Formula  Symmetry  System  Functional  Remark  Result
R-Nb2O5  C2/m  (1 0 0) face, terminated by O over NbO  r2SCAN  -  Δz of surface O (positive away from the slab center) -0.10 Å
Cl7 Ga3  Pna2_1  (1 0 0) face, terminated by a half-occupied layer of Cl over Cl  r2SCAN+rVV10  -  Δz of surface Cl (positive away from the slab center) -0.03 Å
Ba1 S3 Y2  P-3m1  (10-10) face, terminated by a half-occupied layer of BaS over YS  r2SCAN  -  Δz of surface S (positive away from the slab center) -0.15 Å; Δz of surface Ba (positive away from the slab center) 0.15 Å
KCeSiS4  P21/m  (011) surface, ending in KS over S  r2SCAN+rVV10  -  Δz of surface S (positive away from the slab center) -0.21 Å; Δz of surface K (positive away from the slab center) -0.06 Å
Al3 Pt2  P-3m1  (01-11) face, terminated by Al over Pt  r2SCAN  -  Δz of surface Al (positive away from the slab center) -0.36 Å
In2TiO3  Pnma  (100) surface, ending in O over O and In  r2SCAN+U  -  Δz of surface O (positive away from the slab center) -0.01 Å
Ga2 Mg1  P6_3/mmc  (10-12) face, terminated by Ga over Ga and 2 Mg  r2SCAN  -  Δz of surface Ga (positive away from the slab center) -0.45 Å
Y3ScO6  Cmc21  (100) surface, ending in Y over 2 O  r2SCAN  -  Δz of surface Y (positive away from the slab center) -0.65 Å
Li2 O6 Sn1 Te1  Pnn2  (1 0 0) face, terminated by O over 2 O  r2SCAN  -  Δz of surface O (positive away from the slab center) -0.15 Å
Ta2 W1  I4/mmm  (1 0 1) face, terminated by Ta over W  r2SCAN  -  Δz of surface Ta (positive away from the slab center) -0.17 Å
Mo2 Ni3 O11 Se1  P-1  (0 0 1) face, terminated by O over 2 O  r2SCAN+U  -  Δz of surface O (positive away from the slab center) 0.02 Å
Cr2AlB2 MAB phase  -  (1 1 0) face, terminated by a half-occupied layer of Al over B  r2SCAN  -  Δz of surface Al (positive away from the slab center) -0.10 Å
BiCoSeO6  P-31c  (10-10) surface, ending in half a plane of Bi2O4 over CoSe  r2SCAN+U  -  Δz of surface Bi (positive away from the slab center) -0.16 Å
Mn2 Ru1 V3  P4/mmm  (0 0 1) face, terminated by a half-occupied layer of Ru over V  r2SCAN  -  Δz of surface Ru (positive away from the slab center) -0.23 Å
Ni1 Si3 Y1  Cmmm  (1 3 1) face, terminated by NiSi3 over 2 Y  r2SCAN  -  Δz of surface Ni (positive away from the slab center) -0.29 Å
Ca2VN3  C2/c  (001) surface, ending in N over Ca  r2SCAN  -  Δz of surface N (positive away from the slab center) -0.09 Å
ordered Sr0.5Ca0.5Au2  P6/mmm  (0001) face, terminated by a half-occupied layer of Sr over 2 Au  r2SCAN  -  Δz of surface Sr (positive away from the slab center) -0.32 Å
cubic K2Sn2O3  -  (1 0 0) face, terminated by a half-occupied layer of K4O2 over O  r2SCAN  The ionisation energy lies outside the usual range, so it may be wrong  Δz of surface K (positive away from the slab center) 0.09 Å; Δz of surface O (positive away from the slab center) -0.58 Å
Ba2 H1 N1  R-3m  (0001) face, terminated by a half-occupied layer of H over Ba  r2SCAN  -  Δz of surface H (positive away from the slab center) -0.50 Å
In2 Ni1 Y1  Cmcm  (0 1 0) face, terminated by Y over 2 In  r2SCAN  -  Δz of surface Y (positive away from the slab center) -0.29 Å
C28H28Br2Cd2N4O10  P-1  (0 1 1) face, terminated by H over H and H  r2SCAN+rVV10  -  Δz of surface H (positive away from the slab center) 0.66 Å
Sr2V3O8  C2/m  (110) surface, ending in O over O and SrV  r2SCAN+U  -  Δz of surface O (positive away from the slab center) -0.09 Å
Ba2 O6 Te1 Zn1  R-3m  (10-11) face, terminated by a half-occupied layer of Te over ZnO2  r2SCAN  -  Δz of surface Te (positive away from the slab center) 0.46 Å
antiperovskite Sc3InC  Pm-3m  (111) surface, ending in half a plane of C over Sc3In  r2SCAN  -  Δz of surface C (positive away from the slab center) -0.33 Å